Computed values

O₅Sr₂Zn₃ [Immm, no. 71], neutral zinc vacancy (V_{Zn}) (4-fold site), 50-atom cell, from the pure elements
functional: HSE06
remark: doubtful: it includes the strain energy of another functional's geometry
ΔE_f: 4.67 eV

Hf₃Mo₂N₆Nb [R3, no. 146], neutral hafnium vacancy (V_{Hf}) (site 1 of 3), 48-atom cell, from the pure elements
functional: HSE06
remark: doubtful: it includes the strain energy of another functional's geometry
ΔE_f: 4.52 eV

C₇Hf₃Nb₃Ti [Cm, no. 8], neutral carbon vacancy (V_{C}) (site 5 of 7), 42-atom cell, from the pure elements
functional: PBEsol
ΔE_f: 0.31 eV

Ge₂Hg₃K₂Se₈ [Aea2, no. 41], neutral selenium vacancy (V_{Se}), Se-rich
functional: r²SCAN+rVV10
ΔE_f: 1.30 eV

zircon-type GeO₄Th, neutral oxygen vacancy (V_{O}), O-rich
functional: r²SCAN
ΔE_f: 4.19 eV

Sc3RhPd2Ga3 [P-62m], neutral H interstitial, 27-atom cell, from the pure elements
functional: PBEsol
ΔE_f: -0.08 eV

COZr₄ [Pnc2, no. 30], neutral zirconium self-interstitial (Zrᵢ), 24-atom cell, from the pure elements
functional: AM05
remark: doubtful: it includes the strain energy of another functional's geometry
ΔE_f: 4.47 eV

Ge₉Sn₇ [Cm, no. 8], neutral tin vacancy (V_{Sn}) (site 4 of 7), 48-atom cell, Sn-rich
functional: PBEsol
ΔE_f: 1.90 eV

B₂NP [P-4m2, no. 115], neutral phosphorus antisite on the nitrogen site (P_{N}), 64-atom cell, from the pure elements
functional: HSE06
ΔE_f: 1.22 eV

CrVO4-type AlO₄P, neutral aluminum vacancy (V_{Al}), 48-atom cell, from the pure elements
functional: r²SCAN+D4
ΔE_f: 12.94 eV

OsPa [Cmcm, no. 63], neutral osmium vacancy (V_{Os}), Os-rich
functional: r²SCAN
ΔE_f: 1.78 eV

InPd₂Sr₂ [C2/c, no. 15], neutral strontium vacancy (V_{Sr}), Sr-rich
functional: r²SCAN
ΔE_f: 2.32 eV

CaAg2Zn2 [I4/mmm], neutral Zn vacancy, 25-atom cell, from the pure elements
functional: r²SCAN
ΔE_f: 0.84 eV

Ca₂O₄Zr [Pbam, no. 55], neutral calcium vacancy (V_{Ca}), Ca-rich
functional: r²SCAN
ΔE_f: 9.53 eV

Mg5CuNi2O8 [P4/mmm], neutral O vacancy (next to 2 Cu and 4 Mg), 32-atom cell, from the pure elements
functional: PBEsol
remark: doubtful
ΔE_f: 4.30 eV

AuTa₃V₈ [P3m1, no. 156], neutral tantalum vacancy (Vac_{Ta}) (next to 4 Ta and 12 V), 36-atom cell, from the pure elements
functional: PBEsol
ΔE_f: 5.82 eV